Computed values

[DFT-LDA] titanium diselenide (space group #160): cell volume V (hexagonal axes, Z = 3) = 181.1 Å³